Computed values

r²SCAN run on EuScGe2O7 (space group C2) finished: electron effective mass in a direction tilted 22 degrees from the perpendicular to the ab plane = 12 mₑ, electron effective mass along the b axis = 18 mₑ
r2SCAN+rVV10 run on ThCe2Sr3P6 (space group C2/m) finished: electron effective mass in a direction tilted 3 degrees from the perpendicular to the ab plane = 28 mₑ
r²SCAN run on aluminium nitride (AlN) finished: electron mass m* in the basal (ab) plane = 0.32 mₑ, effective electron mass in the c direction = 0.31 mₑ
r2SCAN+rVV10 run on Am2Cs5S4ICl8 (space group Immm) finished: effective electron mass in the c direction = 27 mₑ
r2SCAN+rVV10 run on C14H12CoN4O2 (space group C2/c) finished: electron effective mass along the b axis = 4.4 mₑ
r2SCAN+U run on Fe2MnF8 (space group I-42m) finished: electron mass m* in the basal (ab) plane = 47 mₑ
r²SCAN run on dicopper trioxide (Cu2O3) (space group R-3c) finished: electron mass m* in the basal (ab) plane = 2.2 mₑ, effective electron mass in the c direction = 1.3 mₑ
r²SCAN run on Ti2O(AsO4)2·H2O (space group C2) finished: electron effective mass along a direction 14° from [001] = 6.2 mₑ, electron eff. mass (14° off the (100) normal) = 8.8 mₑ, electron effective mass along the b axis = 12 mₑ
r2SCAN+rVV10 run on C11H11NO6 (space group P-1) finished: electron effective mass in a direction tilted 2 degrees from the a axis = 8.0 mₑ
r2SCAN+U run on CuMoSbO6 (space group P42nm) finished: electron mass m* in the basal (ab) plane = 1.7 mₑ, effective electron mass in the c direction = 6.2 mₑ
r2SCAN+rVV10 run on SrTlSbI6 (space group P312) finished: electron mass m* in the basal (ab) plane = 0.89 mₑ, effective electron mass in the c direction = 0.47 mₑ
r²SCAN run on Ag3GaP2O8 (space group C2/m) finished: effective mass of electrons at an angle of 6° to [10−1] = 0.44 mₑ, effective mass of electrons at an angle of 14° to [101] = 0.48 mₑ, electron effective mass along the b axis = 0.66 mₑ